compound; symmetry; theory; result
cesium tetrahydroaluminate (CsAlH₄); Pnma; r2SCAN; "rms vibrational amplitude of cesium along a single axis at T = 298 K 0.204 Å; rms vibrational amplitude of aluminum along a single axis at T = 298 K 0.208 Å; rms vibrational amplitude of hydrogen along a single axis at T = 298 K 0.306 Å"
Ba₃Se₄I₂; C2/c; r²SCAN+rVV10; "rms vibrational amplitude of barium along a single axis at T = 298 K 0.130 Å; rms vibrational amplitude of selenium along a single axis at T = 298 K 0.129 Å; rms vibrational amplitude of iodine along a single axis at T = 298 K 0.153 Å"
thallium tetrafluoroaluminate (TlAlF₄); C2/c; r2SCAN; "rms vibrational amplitude of thallium along a single axis at T = 298 K 0.168 Å; rms vibrational amplitude of aluminum along a single axis at T = 298 K 0.078 Å; rms vibrational amplitude of fluorine along a single axis at T = 298 K 0.118 Å"
magnesium iron chromium oxide MgFeCr₄O₈; Cm; r²SCAN+U; "rms vibrational amplitude of magnesium along a single axis at T = 298 K 0.069 Å; rms vibrational amplitude of iron along a single axis at T = 298 K 0.079 Å; rms vibrational amplitude of chromium along a single axis at T = 298 K 0.058 Å; rms vibrational amplitude of oxygen along a single axis at T = 298 K 0.068 Å"
strontium iron aluminum oxide Sr₂FeAl₃O₈; P2₁; r²SCAN+U; "rms vibrational amplitude of strontium along a single axis at T = 298 K 0.094 Å; rms vibrational amplitude of iron along a single axis at T = 298 K 0.078 Å; rms vibrational amplitude of aluminum along a single axis at T = 298 K 0.075 Å; rms vibrational amplitude of oxygen along a single axis at T = 298 K 0.100 Å"
Mo9Se11; P63/m; r2SCAN; "rms vibrational amplitude of molybdenum along a single axis at T = 298 K 0.089 Å; rms vibrational amplitude of selenium along a single axis at T = 298 K 0.103 Å"
ScRu3C; Pm-3m; r2SCAN; "rms vibrational amplitude of scandium along a single axis at T = 298 K 0.067 Å; rms vibrational amplitude of ruthenium along a single axis at T = 298 K 0.057 Å; rms vibrational amplitude of carbon along a single axis at T = 298 K 0.062 Å"
strontium arsenide Sr₂As; I4/mmm; r²SCAN+rVV10; "rms vibrational amplitude of strontium along a single axis at T = 298 K 0.126 Å; rms vibrational amplitude of arsenic along a single axis at T = 298 K 0.107 Å"
hafnium iron germanide HfFe₆Ge₆; P6/mmm; r2SCAN; "rms vibrational amplitude of hafnium along a single axis at T = 298 K 0.067 Å; rms vibrational amplitude of iron along a single axis at T = 298 K 0.065 Å; rms vibrational amplitude of germanium along a single axis at T = 298 K 0.072 Å"
indium oxide bromide (InOBr); Pmmn; r²SCAN+rVV10; "rms vibrational amplitude of indium along a single axis at T = 298 K 0.089 Å; rms vibrational amplitude of oxygen along a single axis at T = 298 K 0.094 Å; rms vibrational amplitude of bromine along a single axis at T = 298 K 0.143 Å"
nickel cobalt oxide NiCo₅O₁₂; P-1; r²SCAN+U+rVV10; "rms vibrational amplitude of nickel along a single axis at T = 298 K 0.064 Å; rms vibrational amplitude of cobalt along a single axis at T = 298 K 0.067 Å; rms vibrational amplitude of oxygen along a single axis at T = 298 K 0.077 Å"
defect chalcopyrite zinc selenogallate; -; r2SCAN; "rms vibrational amplitude of zinc along a single axis at T = 298 K 0.112 Å; rms vibrational amplitude of gallium along a single axis at T = 298 K 0.100 Å; rms vibrational amplitude of selenium along a single axis at T = 298 K 0.098 Å"
platinum tin sulfide Pt₂SnS₆; C2/m; r²SCAN+rVV10; "rms vibrational amplitude of platinum along a single axis at T = 298 K 0.070 Å; rms vibrational amplitude of tin along a single axis at T = 298 K 0.090 Å; rms vibrational amplitude of sulfur along a single axis at T = 298 K 0.085 Å"
MgCdS2; Pna21; r2SCAN; "rms vibrational amplitude of magnesium along a single axis at T = 298 K 0.117 Å; rms vibrational amplitude of cadmium along a single axis at T = 298 K 0.127 Å; rms vibrational amplitude of sulfur along a single axis at T = 298 K 0.112 Å"
MoPt2-type Pt₂V; Immm; r2SCAN; "rms vibrational amplitude of vanadium along a single axis at T = 298 K 0.065 Å; rms vibrational amplitude of platinum along a single axis at T = 298 K 0.059 Å"
Ti6Si2B; P-62m; r2SCAN; "rms vibrational amplitude of titanium along a single axis at T = 298 K 0.061 Å; rms vibrational amplitude of silicon along a single axis at T = 298 K 0.066 Å; rms vibrational amplitude of boron along a single axis at T = 298 K 0.076 Å"